{"formula": "MgTa₂O₆", "sg": "C2/m, monoclinic", "xc": "PBEsol", "volume of the conventional unit cell [Å³]": 222.2, "number of atoms in the cell": 18}
{"formula": "NaSrGaF₆", "sg": "P312, trigonal", "xc": "HSE06", "unit cell volume [Å³]": 132.7, "number of atoms in the cell": 9}
{"formula": "CuAg9", "sg": "Pmmm", "xc": "r2SCAN", "cell volume V (Z = 1) [Å³]": 167.4}
{"formula": "Ba₂SrAu₃In₉", "sg": "Fmm2, orthorhombic", "xc": "r2SCAN", "cell volume V [Å³]": 1644, "number of atoms in the cell": 60}
{"formula": "Y₃Zr₂Sn₂Sb", "sg": "Cmcm, orthorhombic", "xc": "r2SCAN", "unit cell volume [Å³]": 820.8, "number of atoms in the cell": 32, "volume per atom [Å³]": 25.65}
{"formula": "HgIn₄Sb₄S", "sg": "R3m, rhombohedral", "xc": "r²SCAN+D3(BJ)+SOC", "unit cell volume (hexagonal axes, 30 atoms) [Å³]": 988.5, "volume per atom [Å³]": 32.95}
{"formula": "Hf₂CoRu₃Si₄", "sg": "C222, orthorhombic", "xc": "PBE", "unit cell volume [Å³]": 300.6, "number of atoms in the cell": 20}
{"formula": "NbVCl₆", "sg": "R3, rhombohedral", "xc": "r²SCAN+U+rVV10", "cell volume V (hexagonal axes) [Å³]": 561.6, "number of formula units Z": 3}
{"formula": "ordered Ge₀.₇₅Si₀.₂₅", "sg": "Pmma, orthorhombic", "xc": "r2SCAN", "conventional cell volume (80 atoms) [Å³]": 1770}
{"formula": "Cr₅B₃", "sg": "I4/mcm, tetragonal", "xc": "PBE", "volume of the unit cell (Z = 4) [Å³]": 293.5}
{"formula": "CaPd₂Si₂", "sg": "I4/mmm, tetragonal", "xc": "r2SCAN", "unit cell volume (10 atoms) [Å³]": 173.6}
{"formula": "rock-salt CsH", "sg": "Fm-3m", "xc": "r2SCAN", "cell volume V (8 atoms) [Å³]": 259.9}